First-principles data

Sc₃As₂Te in C2/m | DFT (LDA) | unit cell volume (Z = 2): 249.3 Å³ | volume per atom: 20.77 Å³
W4Se7Te in P3m1 | GFN1-xTB (tight binding) | unit cell volume: 226.3 Å³ | number of formula units Z: 1
Rh₃CuAl₄ in P4/mmm | DFT (PBEsol) | unit cell volume: 104.6 Å³ | number of atoms in the cell: 8 | volume per atom: 13.08 Å³
IrMoO₅ in Amm2 | DFT (PBE) | unit cell volume (14 atoms): 186.2 Å³
Au₄In₂SnSb in Pmm2 | r2SCAN+D3(BJ)-ATM | unit cell volume (Z = 1): 172.2 Å³
Sn₂Ge₂Se₂TeS in Pm | r2SCAN+rVV10 | unit cell volume: 208.9 Å³ | number of atoms in the cell: 8
Sn₄Ge₉C₃ in P3m1 | PET-OMAD-S (machine-learned potential) | unit cell volume (16 atoms): 333.0 Å³
La₂AgIn in P4/mmm | DFT (r2SCAN) | unit cell volume: 117.4 Å³ | number of atoms in the cell: 4
CuAlSSe in Cc | SevenNet-0 (machine-learned potential) | unit cell volume (Z = 4): 325.8 Å³ | volume per atom: 20.36 Å³
Cs₃KBr₄ in Pm3̄m | DFT (PBEsol) | unit cell volume: 355.6 Å³ | number of atoms in the cell: 8
LiH2Cl3 in C2/c | DFT (r2SCAN) | unit cell volume: 424.3 Å³ | number of formula units Z: 4
PmTmCl₃ in C2/m | r2SCAN+rVV10 | unit cell volume: 518.6 Å³ | number of atoms in the cell: 20 | volume per atom: 25.93 Å³
B₂Al₃N₅ in Imm2 | DFT (PBEsol) | unit cell volume: 170.1 Å³ | number of atoms in the cell: 20
InAlGa₂P₄ in Amm2 | DFT (r2SCAN) | unit cell volume: 346.4 Å³ | number of formula units Z: 2
InTe in Fm3̄m | HISS | unit cell volume: 238.4 Å³ | number of atoms in the cell: 8
Ti₁₀O₁₉ in C2/m | DFT (r2SCAN) | unit cell volume (58 atoms): 689.0 Å³
CdMgO₂ in R3̄m | DFT (PBE) | unit cell volume (hexagonal axes): 139.0 Å³ | number of atoms in the cell: 12
Hf₄Ir₂In₅ in P2/m | DFT (r2SCAN) | unit cell volume: 229.4 Å³ | number of atoms in the cell: 11
Ru2Ir3Ag in P4/mmm | r2SCAN-L | unit cell volume (6 atoms): 88.77 Å³
Ag in Im-3m | AM05 | unit cell volume (2 atoms): 33.97 Å³ | volume per atom: 16.99 Å³
In₂S in R3̄m | DFT (PBEsol) | unit cell volume (hexagonal axes): 436.5 Å³ | number of atoms in the cell: 18
W3Mo2Ru in Amm2 | DFT (PBEsol) | unit cell volume: 183.1 Å³ | number of atoms in the cell: 12
RbLa₃Hf₄Ta₂Te₂O₂₄ in P3̄ | DFT (r2SCAN) | unit cell volume (Z = 1): 543.6 Å³ | volume per atom: 15.10 Å³
rhombohedral BiAlO₃ in R3c | r2SCANh | unit cell volume (hexagonal axes): 331.8 Å³ | number of atoms in the cell: 30
RuPd₃SiGe₃ in Pm | PET-MAD-S 1.6 (machine-learned potential) | unit cell volume (8 atoms): 123.4 Å³
TaW₂Nb in Pm | r2SCAN+SOC | unit cell volume: 67.11 Å³ | number of formula units Z: 1 | volume per atom: 16.78 Å³
SnGe₃S₂Se₆ in Pm | DFT (LDA) | unit cell volume (12 atoms): 257.4 Å³ | volume per atom: 21.45 Å³
SrNiH₆ in R3̄m | MACE-MPA-0+D3(BJ) (machine-learned potential) | unit cell volume (hexagonal axes, Z = 3): 218.9 Å³
MnSn in P2₁3 | rev-vdW-DF2 | unit cell volume (Z = 4): 134.6 Å³ | volume per atom: 16.83 Å³
NpSbTe in P4/nmm | DFT (PBEsol) | unit cell volume (Z = 2): 158.8 Å³
LiTlPaCl₆ in P3̄1c | r2SCAN+rVV10 | unit cell volume: 539.8 Å³ | number of atoms in the cell: 18
Ba4TeSe3S4 in Cm | HSE06+D3 | unit cell volume: 752.9 Å³ | number of formula units Z: 2